- monoclinic Ag1 F8 Hg2 Rh1 [P2/m]: r²SCAN+rVV10 4d orbital population per Ag atom (occupied states) 9.9, VBM-referenced center of mass of the occupied Ag 4d partial DOS -0.94 eV, 5d orbital population per Hg atom (occupied states) 9.9, VBM-referenced center of mass of the occupied Hg 5d partial DOS -5.48 eV, 4d orbital population per Rh atom (occupied states) 7.0, VBM-referenced center of mass of the occupied Rh 4d partial DOS -2.12 eV
- monoclinic As2 Sb3 Se1 Y6 [C2/m]: r²SCAN+rVV10 4d orbital population per Y atom (occupied states) 2.0, 5s orbital population per Sb atom (occupied states) 1.5, E_F-referenced center of mass of the occupied Sb 5s partial DOS -9.54 eV, 5p orbital population per Sb atom (occupied states) 3.9, E_F-referenced center of mass of the occupied Sb 5p partial DOS -2.61 eV, 4s orbital population per As atom (occupied states) 1.5
- TaNb3W2Mo6 [Immm]: DFT-r2SCAN 5d orbital population per Ta atom (occupied states) 3.9, E_F-referenced center of mass of the occupied Ta 5d partial DOS -2.17 eV, 4d orbital population per Nb atom (occupied states) 4.2, E_F-referenced center of mass of the occupied Nb 4d partial DOS -2.31 eV, 5d orbital population per W atom (occupied states) 4.9, E_F-referenced center of mass of the occupied W 5d partial DOS -2.47 eV
- tetragonal Ag1 Dy1 Sb2 [P4/nmm]: DFT-r2SCAN 5p orbital population per Sb atom (occupied states) 3.6, E_F-referenced center of mass of the occupied Sb 5p partial DOS -2.86 eV
- RbMnTiCl6 [C2/c]: r²SCAN+U+rVV10 4p orbital population per Rb atom (occupied states) 6.0, VBM-referenced center of mass of the occupied Rb 4p partial DOS -10.02 eV, 3d orbital population per Mn atom (occupied states) 5.2, VBM-referenced center of mass of the occupied Mn 3d partial DOS -3.42 eV, 3d orbital population per Ti atom (occupied states) 2.4, VBM-referenced center of mass of the occupied Ti 3d partial DOS -2.56 eV
- triclinic C₁₄H₂₈Eu₂N₄O₂₄ [P-1]: r²SCAN+rVV10 2p orbital population per N atom (occupied states) 3.4, VBM-referenced center of mass of the occupied N 2p partial DOS -3.94 eV, 1s orbital population per H atom (occupied states) 0.4, VBM-referenced center of mass of the occupied H 1s partial DOS -6.18 eV, 5d orbital population per Eu atom (occupied states) 1.2, VBM-referenced center of mass of the occupied Eu 5d partial DOS -3.60 eV
- Nb6NiSn2 [P-62m]: DFT-r2SCAN 5p orbital population per Sn atom (occupied states) 2.8, E_F-referenced center of mass of the occupied Sn 5p partial DOS -3.28 eV
- orthorhombic As4 Ca3 In2 [Pnnm]: r²SCAN+rVV10 5s orbital population per In atom (occupied states) 1.0, VBM-referenced center of mass of the occupied In 5s partial DOS -6.40 eV, 5p orbital population per In atom (occupied states) 1.8, 4s orbital population per As atom (occupied states) 1.7, VBM-referenced center of mass of the occupied As 4s partial DOS -10.45 eV, 4p orbital population per As atom (occupied states) 4.4
- SrMg2Cu2 [I4/mmm]: DFT-r2SCAN 3d orbital population per Cu atom (occupied states) 9.9, E_F-referenced center of mass of the occupied Cu 3d partial DOS -3.00 eV
- monoclinic La6 Pt1 S5 [C2/m]: r²SCAN+rVV10 5d orbital population per La atom (occupied states) 2.1, 4f orbital population per La atom (occupied states) 0.2, E_F-referenced center of mass of the occupied La 4f partial DOS -2.84 eV, 5d orbital population per Pt atom (occupied states) 8.9, E_F-referenced center of mass of the occupied Pt 5d partial DOS -3.60 eV, 3p orbital population per S atom (occupied states) 4.5
- tetragonal Ge2 Ni2 Tb1 [I4/mmm]: DFT-r2SCAN 4p orbital population per Ge atom (occupied states) 3.1, E_F-referenced center of mass of the occupied Ge 4p partial DOS -3.59 eV
- LaNi2B2C [I4/mmm]: DFT-r2SCAN 5d orbital population per La atom (occupied states) 2.0, E_F-referenced center of mass of the occupied La 5d partial DOS -3.70 eV, 4f orbital population per La atom (occupied states) 0.2, E_F-referenced center of mass of the occupied La 4f partial DOS -2.38 eV, 3d orbital population per Ni atom (occupied states) 8.8, E_F-referenced center of mass of the occupied Ni 3d partial DOS -2.23 eV